Simulation summary

Within r2SCAN, GaSc4Te2Se (#10) is found to have an absorption of a small sphere in water (400 to 700 nm) of 18 μm²/μm³ and an absorption of a small sphere in water (700 to 1350 nm) of 8.2 μm²/μm³.
FeMn2Ti3 (#123) was studied in PBEsol, where its transverse speed of sound in a polycrystal equals 3.400 km/s and its elastic Debye temperature equals 486.5 K.